First-principles data

## Pt(001)–La₂SiO₅(100) (X1 oxyorthosilicate structure) interface
r2SCAN+rVV10 with HSE06 band edges results
n-type Schottky barrier: 3.71 eV